crystal, space group, method, remark, result
BiV₃O₉, No. 20, r2SCAN, -, E_hull 45 meV atom⁻¹; cohesive energy 5.49 eV/atom; D_calc 4.22 g cm⁻³; formation energy per atom including spin-orbit coupling -2.222 eV/atom
LiCo2O4, C2/c, r2SCAN+U, -, E_hull 7 meV atom⁻¹; D_calc 4.96 g cm⁻³
SrCaMgSbAs, No. 36, r2SCAN+rVV10, -, E_hull 0.0 meV atom⁻¹; cohesive energy 3.57 eV/atom; D_calc 3.96 g cm⁻³; formation energy per atom including spin-orbit coupling -1.204 eV/atom
NpBr4, P2/c, r2SCAN+rVV10, -, E_hull 15 meV atom⁻¹; cohesive energy 3.75 eV/atom; D_calc 5.27 g cm⁻³
YAl₂N₃, No. 36, r2SCAN, -, E_hull 99 meV atom⁻¹; cohesive energy 5.92 eV/atom; D_calc 4.12 g cm⁻³
GeAsP, No. 1, r2SCAN+rVV10, -, E_hull 108 meV atom⁻¹; cohesive energy 3.49 eV/atom; D_calc 4.41 g cm⁻³
Cs₂MnGeBr₆, No. 225, r2SCAN+U+rVV10, -, E_hull 26 meV atom⁻¹; D_calc 4.50 g cm⁻³
KAgUS₃, No. 11, r2SCAN+rVV10, -, E_hull 23 meV atom⁻¹; cohesive energy 4.58 eV/atom; D_calc 5.21 g cm⁻³; formation energy per atom including spin-orbit coupling -1.360 eV/atom
KCr2ThO8, C2, r2SCAN+U, "One compound that might be among its lowest competing phases, K2Cr7Th3O38 (space group Ama2, with 100 atoms in its primitive cell), went uncalculated, so the energy above the hull may be too low", E_hull 107 meV atom⁻¹
PbCd₂Ni₆Te₃O₁₈, No. 176, r2SCAN+U, -, E_hull 0.0 meV atom⁻¹; D_calc 7.09 g cm⁻³; formation energy per atom including spin-orbit coupling -1.303 eV/atom
Fr₂AcAgCl₆, No. 225, r2SCAN+rVV10, -, E_hull 40 meV atom⁻¹; D_calc 4.86 g cm⁻³; formation energy per atom including spin-orbit coupling -2.200 eV/atom
K₂NaBiF₆, No. 14, r2SCAN, -, E_hull 26 meV atom⁻¹; cohesive energy 3.87 eV/atom; D_calc 4.13 g cm⁻³; formation energy per atom including spin-orbit coupling -2.780 eV/atom
KZrVF₇, No. 52, r2SCAN+U, -, E_hull 7 meV atom⁻¹; D_calc 3.72 g cm⁻³
EuUBr₆, No. 15, r2SCAN+rVV10, -, E_hull 11 meV atom⁻¹; cohesive energy 4.03 eV/atom; D_calc 4.88 g cm⁻³; formation energy per atom including spin-orbit coupling -1.866 eV/atom
V₂(PO₄)₃, No. 2, r2SCAN+U, -, E_hull 25 meV atom⁻¹; D_calc 2.99 g cm⁻³
Cs₂NpI₄Cl₂, No. 12, r2SCAN+U, -, E_hull 23 meV atom⁻¹; D_calc 4.59 g cm⁻³
C₁₁H₁₆Cl₂N₂OPd, No. 5, r2SCAN+rVV10, -, E_hull 193 meV atom⁻¹; cohesive energy 4.51 eV/atom; D_calc 1.90 g cm⁻³
KBiCuBr₅, No. 15, r2SCAN+rVV10, -, E_hull 42 meV atom⁻¹; cohesive energy 2.85 eV/atom; D_calc 4.54 g cm⁻³; formation energy per atom including spin-orbit coupling -0.932 eV/atom
KCu₂VBr₈, No. 2, r2SCAN+rVV10, -, E_hull 64 meV atom⁻¹; cohesive energy 3.03 eV/atom; D_calc 4.22 g cm⁻³
Li3AgNp2S6, C2/m, r2SCAN, -, E_hull 26 meV atom⁻¹; cohesive energy 4.35 eV/atom; D_calc 5.48 g cm⁻³; formation energy per atom including spin-orbit coupling -1.507 eV/atom
TbAg2O4, C2/c, r2SCAN, 4f levels left out, E_hull 0.0 meV atom⁻¹; D_calc 8.24 g cm⁻³; total magnetic moment without the 4f contribution 0.00 μB per formula unit
Cs₃CePm₂S₆, No. 12, r2SCAN+rVV10, 4f levels left out, E_hull 3 meV atom⁻¹; D_calc 4.60 g cm⁻³; net magnetisation (Pm-4f moments not included) 1 μB per formula unit
C7H6Cl2O3S, P-1, r2SCAN+rVV10, -, E_hull 278 meV atom⁻¹; cohesive energy 4.67 eV/atom; D_calc 1.77 g cm⁻³
Cs₃MoSe₃, No. 12, r2SCAN+rVV10, -, E_hull 18 meV atom⁻¹; cohesive energy 3.47 eV/atom; D_calc 4.53 g cm⁻³
Sr₂FeSbO₆, No. 225, r2SCAN+U, -, E_hull 8 meV atom⁻¹; D_calc 5.96 g cm⁻³; formation energy per atom including spin-orbit coupling -2.452 eV/atom
C₆H₁₂Cl₂MnN₄O₂, No. 14, r2SCAN+rVV10, -, E_hull 153 meV atom⁻¹; cohesive energy 4.38 eV/atom; D_calc 1.74 g cm⁻³
CuRuF6, P-1, r2SCAN, -, E_hull 0.0 meV atom⁻¹; cohesive energy 3.87 eV/atom; D_calc 4.67 g cm⁻³
Cs2ScF5, P4/mmm, r2SCAN, -, E_hull 19 meV atom⁻¹; cohesive energy 4.91 eV/atom; D_calc 3.66 g cm⁻³
(H₃O)Zr₂(PO₄)₃, No. 5, r2SCAN, -, E_hull 2 meV atom⁻¹; cohesive energy 5.66 eV/atom; D_calc 3.05 g cm⁻³
NaCuOsO₅, No. 15, r2SCAN+U, -, E_hull 104 meV atom⁻¹; D_calc 5.85 g cm⁻³; formation energy per atom including spin-orbit coupling -1.186 eV/atom
SrCaCd₂F₈, No. 119, r2SCAN, -, E_hull 17 meV atom⁻¹; cohesive energy 4.44 eV/atom; D_calc 5.03 g cm⁻³
C₂₆H₃₀N₄O₉, No. 5, r2SCAN+rVV10, -, E_hull 307 meV atom⁻¹; cohesive energy 4.77 eV/atom; D_calc 1.45 g cm⁻³